Calculated properties

At the r2SCAN+U shifted to the HSE06 gap level, orthorhombic Fe2HPO3F2 [Pnma] shows a long-wavelength refractive index of 1.67, an ε∞ of 2.77, a refractive index at 589 nm of 1.68, a static electronic birefringence of 0.032, a birefringence Δn at 589 nm of 0.034 and an Abbe coefficient of 52.
At the r2SCAN shifted to the HSE06 gap level, orthorhombic LaCaPH2 [Cmcm] shows a long-wavelength refractive index of 2.93, an ε∞ of 8.58, a refractive index at 589 nm of 3.55, a static electronic birefringence of 0.088, a birefringence Δn at 589 nm of 0.302 and a photon energy at which the direct absorption coefficient reaches 1 μm⁻¹ of 1.44 eV.
According to r2SCAN+rVV10 shifted to the HSE06 gap, C12H8Br2N4Ni [Fdd2] has a long-wavelength refractive index of 1.85, an ε∞ of 3.43, a refractive index at 589 nm of 1.91, a static electronic birefringence of 0.310, a birefringence Δn at 589 nm of 0.348 and an Abbe coefficient of 19.
At the r2SCAN shifted to the HSE06 gap level, triclinic NpHgAg2O6 [P-1] shows a long-wavelength refractive index of 3.05, an ε∞ of 9.33, a refractive index at 589 nm of 2.90, a static electronic birefringence of 1.516, a birefringence Δn at 589 nm of 0.740 and a photon energy at which the direct absorption coefficient reaches 1 μm⁻¹ of 0.91 eV.
At the r2SCAN+rVV10 shifted to the HSE06 gap level, Fr2AgAsI6 [Fm-3m] shows a long-wavelength refractive index of 2.81, an ε∞ of 7.91, a refractive index at 589 nm of 4.04, a photon energy at which the direct absorption coefficient reaches 1 μm⁻¹ of 1.76 eV, a calculated absorption onset relative to the band gap of 0.97 eV and a photon energy at which the direct absorption coefficient reaches 10 μm⁻¹ of 1.96 eV.
According to r2SCAN shifted to the HSE06 gap, monoclinic CdBO3H [P21/c] has a long-wavelength refractive index of 1.73, an ε∞ of 2.98, a refractive index at 589 nm of 1.74, a static electronic birefringence of 0.085, a birefringence Δn at 589 nm of 0.089 and an Abbe coefficient of 55.
According to r2SCAN+U shifted to the HSE06 gap, trigonal TcPaFeO6 [P-31c] has a long-wavelength refractive index of 2.52, an ε∞ of 6.37, a refractive index at 589 nm of 2.82, a static electronic birefringence of 0.217, a birefringence Δn at 589 nm of 0.199 and a photon energy at which the direct absorption coefficient reaches 1 μm⁻¹ of 2.42 eV.
According to r2SCAN shifted to the HSE06 gap, trigonal ZnBaOS [P3m1] has a long-wavelength refractive index of 2.12, an ε∞ of 4.47, a refractive index at 589 nm of 2.19, a static electronic birefringence of 0.178, a birefringence Δn at 589 nm of 0.217 and an Abbe coefficient of 19.
According to r2SCAN+rVV10 shifted to the HSE06 gap, trigonal Zn2MgBaBr8 [P-3] has a long-wavelength refractive index of 1.91, an ε∞ of 3.65, a refractive index at 589 nm of 1.95, a static electronic birefringence of 0.019, a birefringence Δn at 589 nm of 0.022 and an Abbe coefficient of 30.
At the r2SCAN shifted to the HSE06 gap level, rhombohedral PuAgF6 [R-3] shows a long-wavelength refractive index of 1.95, an ε∞ of 3.80, a refractive index at 589 nm of 2.98, a static electronic birefringence of 0.134, a birefringence Δn at 589 nm of 0.570 and a photon energy at which the direct absorption coefficient reaches 1 μm⁻¹ of 2.13 eV.
According to r2SCAN+U shifted to the HSE06 gap, trigonal Ni2ZnRb3F9 [P-3m1] has a long-wavelength refractive index of 1.54, an ε∞ of 2.39, a refractive index at 589 nm of 1.55, a static electronic birefringence of 0.001, a birefringence Δn at 589 nm of 0.001 and an Abbe coefficient of 75.
At the r2SCAN+rVV10 shifted to the HSE06 gap level, triclinic C24H22FeN4O2 [P-1] shows a long-wavelength refractive index of 1.77, an ε∞ of 3.12, a refractive index at 589 nm of 1.80, a static electronic birefringence of 0.172, a birefringence Δn at 589 nm of 0.192 and an Abbe coefficient of 33.
At the r2SCAN+rVV10 shifted to the HSE06 gap level, Tl2Y2Te3S [P3m1] shows a long-wavelength refractive index of 2.90, an ε∞ of 8.39, a refractive index at 589 nm of 3.28, a static electronic birefringence of 0.118, a birefringence Δn at 589 nm of 0.126 and a photon energy at which the direct absorption coefficient reaches 1 μm⁻¹ of 2.69 eV.
At the r2SCAN shifted to the HSE06 gap + SOC level, rhombohedral Pb2LiKBr6 [R3] shows a long-wavelength refractive index of 2.08, an ε∞ of 4.34, a refractive index at 589 nm of 2.23, a static electronic birefringence of 0.018, a birefringence Δn at 589 nm of 0.020 and a photon energy at which the direct absorption coefficient reaches 1 μm⁻¹ of 2.67 eV.
According to r2SCAN shifted to the HSE06 gap, monoclinic Mg2Ge3O8 [C2/m] has a long-wavelength refractive index of 1.78, an ε∞ of 3.17, a refractive index at 589 nm of 1.80, a static electronic birefringence of 0.051, a birefringence Δn at 589 nm of 0.053 and an Abbe coefficient of 59.
At the r2SCAN+U shifted to the HSE06 gap level, cubic TaCrF6 [Fm-3m] shows a long-wavelength refractive index of 2.09, an ε∞ of 4.35, a refractive index at 589 nm of 0.02, a photon energy at which the direct absorption coefficient reaches 1 μm⁻¹ of 1.48 eV, a calculated absorption onset relative to the band gap of 0.57 eV and a photon energy at which the direct absorption coefficient reaches 10 μm⁻¹ of 1.51 eV.
According to r2SCAN+rVV10 shifted to the HSE06 gap, orthorhombic SiCl2 [Pnma] has a long-wavelength refractive index of 1.86, an ε∞ of 3.45, a refractive index at 589 nm of 1.95, a static electronic birefringence of 0.134, a birefringence Δn at 589 nm of 0.298 and an Abbe coefficient of 7.4.
According to r2SCAN+rVV10 shifted to the HSE06 gap, Cs2H4TeO6 [C2/c] has a long-wavelength refractive index of 1.63, an ε∞ of 2.65, a refractive index at 589 nm of 1.64, a static electronic birefringence of 0.014, a birefringence Δn at 589 nm of 0.013 and an Abbe coefficient of 54.
At the r2SCAN+rVV10 shifted to the HSE06 gap level, triclinic Ag5AsSe4 [P1] shows a long-wavelength refractive index of 3.14, an ε∞ of 9.85, a refractive index at 589 nm of 4.04, a static electronic birefringence of 0.223, a birefringence Δn at 589 nm of 0.483 and a photon energy at which the direct absorption coefficient reaches 1 μm⁻¹ of 1.97 eV.
According to r2SCAN shifted to the HSE06 gap, hexagonal Ba3CoC3N3 [P63/m] has a long-wavelength refractive index of 2.61, an ε∞ of 6.83, a refractive index at 589 nm of 3.75, a static electronic birefringence of 0.473, a birefringence Δn at 589 nm of 1.364 and a photon energy at which the direct absorption coefficient reaches 1 μm⁻¹ of 1.87 eV.
According to r2SCAN+U shifted to the HSE06 gap, ZnWF6 [R-3] has a long-wavelength refractive index of 1.60, an ε∞ of 2.55, a refractive index at 589 nm of 1.62, a static electronic birefringence of 0.011, a birefringence Δn at 589 nm of 0.019 and a photon energy at which the direct absorption coefficient reaches 1 μm⁻¹ of 4.82 eV.
According to r2SCAN+U shifted to the HSE06 gap, triclinic MoFeMn2O6 [P1] has a long-wavelength refractive index of 2.58, an ε∞ of 6.66, a refractive index at 589 nm of 2.75, a static electronic birefringence of 0.143, a birefringence Δn at 589 nm of 0.551 and a photon energy at which the direct absorption coefficient reaches 1 μm⁻¹ of 1.29 eV.
According to r2SCAN shifted to the HSE06 gap, monoclinic NaH3Se2O6 [P21/c] has a long-wavelength refractive index of 1.72, an ε∞ of 2.96, a refractive index at 589 nm of 1.75, a static electronic birefringence of 0.123, a birefringence Δn at 589 nm of 0.132 and an Abbe coefficient of 41.
At the r2SCAN+rVV10 shifted to the HSE06 gap level, triclinic C10H11ClO2 [P-1] shows a long-wavelength refractive index of 1.77, an ε∞ of 3.14, a refractive index at 589 nm of 1.83, a static electronic birefringence of 0.378, a birefringence Δn at 589 nm of 0.459 and an Abbe coefficient of 19.
According to r2SCAN+rVV10 shifted to the HSE06 gap, Rb2YbI4 [I4/mmm] has a long-wavelength refractive index of 1.73, an ε∞ of 3.01, a refractive index at 589 nm of 1.78, a static electronic birefringence of 0.021, a birefringence Δn at 589 nm of 0.034 and an Abbe coefficient of 20.
According to r2SCAN shifted to the HSE06 gap, orthorhombic BaPbS2O8 [Pmc21] has a long-wavelength refractive index of 1.78, an ε∞ of 3.16, a refractive index at 589 nm of 1.80, a static electronic birefringence of 0.019, a birefringence Δn at 589 nm of 0.019 and an Abbe coefficient of 54.
According to r2SCAN+rVV10 shifted to the HSE06 gap, rhombohedral TlSbTeSe [R3m] has a long-wavelength refractive index of 4.87, an ε∞ of 23.7, a refractive index at 589 nm of 6.56, a static electronic birefringence of 0.114, a birefringence Δn at 589 nm of 0.082 and a photon energy at which the direct absorption coefficient reaches 1 μm⁻¹ of 0.82 eV.
According to r2SCAN+rVV10 shifted to the HSE06 gap, orthorhombic In2BrCl [Amm2] has a long-wavelength refractive index of 2.63, an ε∞ of 6.93, a refractive index at 589 nm of 3.04, a static electronic birefringence of 0.314, a birefringence Δn at 589 nm of 0.653 and a photon energy at which the direct absorption coefficient reaches 1 μm⁻¹ of 1.85 eV.
According to r2SCAN+rVV10 shifted to the HSE06 gap, orthorhombic In2BaSe4 [Cccm] has a long-wavelength refractive index of 2.43, an ε∞ of 5.90, a refractive index at 589 nm of 2.61, a static electronic birefringence of 0.183, a birefringence Δn at 589 nm of 0.221 and an Abbe coefficient of 9.5.
At the r2SCAN shifted to the HSE06 gap level, monoclinic Mo3K2O10 [C2/c] shows a long-wavelength refractive index of 1.93, an ε∞ of 3.74, a refractive index at 589 nm of 1.98, a static electronic birefringence of 0.059, a birefringence Δn at 589 nm of 0.061 and an Abbe coefficient of 26.
According to r2SCAN+rVV10 shifted to the HSE06 gap, monoclinic HoDyK2Se4 [P2/m] has a long-wavelength refractive index of 2.28, an ε∞ of 5.22, a refractive index at 589 nm of 2.43, a static electronic birefringence of 0.124, a birefringence Δn at 589 nm of 0.172 and a photon energy at which the direct absorption coefficient reaches 1 μm⁻¹ of 3.51 eV.
At the r2SCAN+U+rVV10 shifted to the HSE06 gap level, trigonal VPbKCl6 [P312] shows a long-wavelength refractive index of 1.82, an ε∞ of 3.33, a refractive index at 589 nm of 1.90, a static electronic birefringence of 0.091, a birefringence Δn at 589 nm of 0.137 and a photon energy at which the direct absorption coefficient reaches 1 μm⁻¹ of 2.48 eV.